DFT results

When a Si dopant on a B site (Si$_{B}$) in CuHg$_2$BS$_4$ in I$\bar{4}$ is calculated with r²SCAN with HSE06 band edges (remark: further charges may be stable), the (1+/0) defect level above the top of the valence band is 1.25 eV and the (1+/0) defect level below the bottom of the conduction band is 0.01 eV.
When Ta on the Ca site (Ta$_{Ca}$) in Ca$_4$Ta$_2$O$_9$ in P2$_1$/c (Wyckoff 2d, x = 0.5, y = 0, z = 0.5) is calculated with HSE06 hybrid DFT (remark: further charges may be stable), the (3+/2+) defect level above the top of the valence band is 4.73 eV, the (3+/2+) defect level below the bottom of the conduction band is 0.85 eV, the (2+/1+) defect level above the top of the valence band is 5.07 eV, the (2+/1+) defect level below the bottom of the conduction band is 0.51 eV, the (1+/0) defect level above the top of the valence band is 5.18 eV and the (1+/0) defect level below the bottom of the conduction band is 0.40 eV.
When an Al dopant on a Ti site adjacent to a Sr-site vacancy (Al$_{Ti}$–V$_{Sr}$) in tetragonal SrTiO$_3$ is calculated with r2SCAN meta-GGA (remark: sensitive to the host's soft mode; the perfect host can distort, which the reference lacks; the host may rearrange around Al_Ti–v_Sr(0)), the (0/3-) defect level above the top of the valence band is -0.02 eV.
When a C dopant on an O site adjacent to a Sn dopant on a Ga site (C$_{O}$–Sn$_{Ga}$) in β-Ga$_2$O$_3$ is calculated with r2SCAN meta-GGA, the (1+/1-) defect level above the top of the valence band is 2.27 eV.
We ran r2SCAN meta-GGA on a Ti dopant on a Mo site (Ti$_{Mo}$) in molybdenite (MoS$_2$) in P6$_3$/mmc and found that its (0/1-) defect level above the top of the valence band is 0.08 eV and its (1-/2-) defect level above the top of the valence band is 0.44 eV.
We ran r²SCAN+rVV10 with HSE06 band edges on a Cl dopant on an O site (Cl$_{O}$) in PtO$_2$N$_2$ in R$\bar{3}$m (remark: further charges may be stable) and found that its (1+/0) defect level above the top of the valence band is 1.63 eV and its (1+/0) defect level below the bottom of the conduction band is 1.72 eV.
We ran HSE06 hybrid DFT on the H interstitial (H$_{i}$) in 24R-SiC and found that its (1+/1-) defect level above the top of the valence band is 1.88 eV and its (1+/1-) defect level below the bottom of the conduction band is 0.73 eV.
When a Cl dopant on a S site (Cl$_{S}$) in IrS$_2$ in Pnma (4c lattice site at (0.49, 0.25, 0.72) in reduced coordinates) is calculated with HSE06 hybrid DFT (remark: further charges may be stable), the (1+/0) defect level above the top of the valence band is 1.08 eV and the (1+/0) defect level below the bottom of the conduction band is 0.06 eV.